Simulation summary

Ho₂S₃ in #11 by r2SCAN meta-GGA => effective mass of electrons 0.66 m_0
Rb₃TaTe₄ in #217 by HSE06 hybrid DFT => effective mass of electrons 0.80 m_0
Cs₂ScI₅ in #123, -0.75% uniaxial strain parallel to [001] by r2SCAN meta-GGA (remark: doubtful) => effective mass of electrons 2.56 m_0
NaGaP in #12 by DFT (PBEsol) => effective mass of electrons 0.15 m_0
Li₂NpHfO₆ in #14 by r2SCAN meta-GGA => effective mass of electrons 5.10 m_0
CdMn₂SnCl₈ in #10 by r²SCAN+U+rVV10 => effective mass of electrons 2.10 m_0
CdGa₄P₄S in #160 by r2SCAN meta-GGA => effective mass of electrons 0.29 m_0
C₁₂H₁₅NO₂ in #4 by r²SCAN+rVV10 => effective mass of electrons 4.40 m_0